DFT results

At the DFT (r2SCAN) level, Ca2CuNiN2 (Pmmm) shows a shear modulus of 56 GPa and a Young's modulus of 144 GPa.

According to r²SCAN+rVV10, NbS4 (C2/c) has a shear modulus of 11.1 GPa, a Young's modulus of 28.7 GPa, a Poisson ratio of 0.29, a density of 3.27 g/cm³, a hydrostatic bulk modulus of 17.6 GPa and a universal anisotropy index of 6.8. Experimentally, NbS4 (amorphous) has a density of 3.38 g/cm³ (mechanochemically prepared powder, gas pycnometry).

According to DFT (r2SCAN), V2OF5 (P1) has a shear modulus of 44 GPa and a Young's modulus of 88 GPa.

At the DFT (r2SCAN) level, CaY2InN (P4/mmm) shows a shear modulus of 65.8 GPa, a Young's modulus of 155 GPa, a Poisson ratio of 0.18, a density of 5.10 g/cm³, a hydrostatic bulk modulus of 79.8 GPa and a universal anisotropy index of 0.06.

At the DFT (r2SCAN) level, Sc7Ni2Te2 (Imm2) shows a shear modulus of 39.4 GPa, a Young's modulus of 101 GPa, a Poisson ratio of 0.28, a density of 4.82 g/cm³, a hydrostatic bulk modulus of 77.1 GPa and a universal anisotropy index of 0.17.

According to r²SCAN+rVV10, ZnIn2TeS3 (P1) has a shear modulus of 19.4 GPa, a Young's modulus of 50.0 GPa, a Poisson ratio of 0.29, a density of 4.70 g/cm³, a hydrostatic bulk modulus of 38.9 GPa and a universal anisotropy index of 1.9.

According to r²SCAN+rVV10, TeSe2 (P-3m1) has a shear modulus of 19 GPa and a Young's modulus of 47 GPa.

At the DFT (r2SCAN) level, DyMo6S8 (R-3) shows a shear modulus of 47.8 GPa, a Young's modulus of 123 GPa, a Poisson ratio of 0.29, a density of 6.07 g/cm³, a hydrostatic bulk modulus of 91.7 GPa and a universal anisotropy index of 1.2.